- F6In2Mn (space group #2): r2SCAN+U unit cell volume 124.6 Å³, number of atoms in the cell 9
- epsilon-InSe: r2SCAN+D3(BJ) unit-cell volume 236.6 Å³, number of atoms in the cell 8
- Co2Ni8Zn (space group #12): DFT-PBEsol cell volume V 232.6 Å³, number of formula units Z 2, volume per atom 10.57 Å³
- FeMnNiPd (space group #25): PET-OMat-S (machine-learned potential) unit cell volume (Z = 1) 52.29 Å³, volume per atom 13.07 Å³
- CHfNNb (space group #156): DFT-PBE unit cell volume (Z = 1) 46.18 Å³, volume per atom 11.55 Å³
- As4FeIr3La2 (space group #115): DFT (r2SCAN) unit-cell volume (10 atoms) 187.6 Å³
- AlInMgTe4 (space group #82): PBE0 conventional cell volume 476.3 Å³, number of formula units Z 2
- MnS (space group P4/nmm): r2SCAN+rVV10 cell volume 78.40 Å³, number of formula units Z 2
- Sr3MnFeO7 (space group Cmmm): DFT (r2SCAN) cell volume 586.5 Å³, number of formula units Z 4
- F4Pr2Te (space group #166): r2SCAN+rVV10 cell volume V (hexagonal axes, Z = 3) 362.7 Å³, volume per atom 17.27 Å³
- GaGePt6 (space group #121): PET-OMat-S (machine-learned potential) unit cell volume 247.8 Å³, number of atoms in the cell 16, volume per atom 15.49 Å³
- Hf6MoSi4V (space group #12): MACE-MPA-0 (machine-learned potential) (remark: doubtful: it relaxed to a cell whose proportions differ from the given one's by over 8%) unit cell volume 416.2 Å³, number of formula units Z 2
- Ca2Se3Sr (space group #164): DFT (LDA) unit cell volume 154.9 Å³, number of formula units Z 1
- rock-salt NZr (space group #225): revPBE unit cell volume 98.18 Å³, number of atoms in the cell 8
- ScInPbI6 (space group P312): WC volume of the conventional unit cell (9 atoms) 365.3 Å³
- Ba2SrMn3O7 (space group Pmmm): PBE+U cell volume 194.2 Å³, number of atoms in the cell 13, volume per atom 14.94 Å³
- Mn8O21 (space group #2): r2SCAN+U unit cell volume 378.5 Å³, number of formula units Z 1
- (CF4)(ClF3) (space group Cm): rev-vdW-DF2 volume of the conventional unit cell 275.6 Å³, number of atoms in the cell 18, volume per atom 15.31 Å³
- As4K7Ta (space group #31): r2SCAN+rVV10 unit cell volume (Z = 2) 757.9 Å³, volume per atom 31.58 Å³
- KMgRbSe4Zn2 (space group #8): SevenNet-l3i5+D3(BJ) (machine-learned potential) unit-cell volume 452.3 Å³, number of formula units Z 2, volume per atom 25.13 Å³
- AlHf4S8 (space group #216): DFT (r2SCAN) unit cell volume (Z = 4) 1086 Å³, volume per atom 20.88 Å³
- B19 IrW: rVV10 unit cell volume 62.27 Å³, number of formula units Z 2
- MnO5ScTh (space group #7): r2SCAN+U unit cell volume 988.0 Å³, number of formula units Z 10
- Nd2Zr3N3 (space group P4/nmm): DFT (r2SCAN) conventional cell volume (Z = 10) 1368 Å³
- As2KRhRu (space group #119): DFT (r2SCAN) cell volume 217.2 Å³, number of formula units Z 2
- Ge3Ni3RuSi (space group #6): DFT (r2SCAN) conventional cell volume 106.7 Å³, number of atoms in the cell 8
- Pd5SnY6 (space group #65): DFT (r2SCAN) unit-cell volume (Z = 2) 535.9 Å³, volume per atom 22.33 Å³
- Ag3F8K2 (space group #123): DFT (r2SCAN) unit cell volume 207.9 Å³, number of atoms in the cell 13
- Hf2Zr2SnS10 (space group R-3m): MACE-MPA-0 (machine-learned potential) conventional cell volume (hexagonal axes, Z = 3) 902.5 Å³
- H6LiMgOs (space group #115): DFT (r2SCAN) cell volume V (18 atoms) 148.7 Å³
- Br2Cl2Nb (space group #71): r2SCAN+rVV10 cell volume V (20 atoms) 533.4 Å³
- Er2C2Se (space group C2/c): DFT (r2SCAN) conventional cell volume (20 atoms) 350.4 Å³, volume per atom 17.52 Å³